First-principles data

Task: estimate the PBEsol+DMFT result for MnNiZn6 [I4/mmm] (at 12 GPa).
Answer: electronic heat capacity coefficient γ 10.304 mJ/(mol K²)

Q: What does PBEsol+DMFT give for rhombohedral Ti2N [R-3m, #166]?
A: The electronic heat capacity coefficient γ is 7.872 mJ/(mol K²).

Task: estimate the PBEsol+DMFT result for the (100) surface of LaCoGeN [P4/nmm] (3.8 Å film).
Answer: electronic heat capacity coefficient γ 18.480 mJ/(mol K²)

Task: estimate the PBEsol+DMFT result for tetragonal Y2Co2O5 [P42/m, #84].
Answer: electronic heat capacity coefficient γ 70.047 mJ/(mol K²)